1. CrZrGe [P6̄2m]: DFT-r2SCAN Zr local moment -0.37 μB, Cr local moment 2.57 μB
2. Ag3TcBr2F6 [C2/m]: DFT-r2SCAN Tc local moment 1.44 μB, Br local moment -0.07 μB
3. Li2CePaSe4 [P2/m]: DFT-r2SCAN Ce local moment 1.12 μB, Pa local moment 1.30 μB
4. FeZnAg₂O₄ [P2/m]: r2SCAN+U Fe local moment 3.73 μB
5. Np₂ScRb₃Te₆ [C2/m]: r2SCAN+rVV10 Sc local moment 0.03 μB, Np local moment 3.85 μB
6. W2CoRh5 [Amm2]: DFT-r2SCAN Co local moment 1.66 μB
7. Cr2MnRu [P4mm]: DFT-r2SCAN Mn local moment 3.63 μB, Ru local moment -0.11 μB
8. IrCo₂Fe [P4/mmm]: DFT-r2SCAN Fe local moment 3.16 μB, Co local moment 2.12 μB, Ir local moment 0.82 μB